DFT results

Within PBEsol, tetragonal Y2Co2Pd (#139) is found to have a unit-cell volume (Z = 2) of 184.2 Å³.

behierite (tantalum borate) was studied in r2SCAN, where its unit cell volume equals 212.2 Å³ and its number of formula units Z equals 4.

orthorhombic Sc3BO6 (#62) was studied in r²SCAN+rVV10, where its cell volume V equals 430.0 Å³, its number of atoms in the cell equals 40 and its volume per atom equals 10.75 Å³.

Within PBE+D3(BJ), ScNbS4 (P-6m2) is found to have a unit-cell volume (Z = 1) of 115.9 Å³ and a volume per atom of 19.32 Å³.

tetragonal InPS4 (#82) was studied in PBE, where its cell volume equals 312.7 Å³ and its number of atoms in the cell equals 12.

monoclinic Mn2SiTeO7 (#8) was studied in PBEsol, where its cell volume equals 260.5 Å³ and its number of formula units Z equals 2.

Within LDA, monoclinic Li5AgCl6 (#12) is found to have a cell volume V of 388.6 Å³ and a number of formula units Z of 2.

Within PBEsol, Sr6MgAg (I4/mmm) is found to have a conventional cell volume of 665.0 Å³, a number of formula units Z of 2 and a volume per atom of 41.56 Å³.

trigonal InIrSe3 (#143) was studied in r2SCAN, where its unit cell volume equals 238.9 Å³, its number of atoms in the cell equals 10 and its volume per atom equals 23.89 Å³.

Within MACE-MPA-0 (machine-learned potential), orthorhombic SnGe2Se2Te (#71) is found to have a volume of the conventional unit cell of 310.2 Å³ and a number of formula units Z of 2.

Within r²SCAN+U, monoclinic MnOsO4 (#13) is found to have a unit cell volume of 132.4 Å³ and a number of atoms in the cell of 12.

Within r2SCAN, trigonal YSi3O (#164) is found to have a unit-cell volume of 366.6 Å³ and a number of atoms in the cell of 20.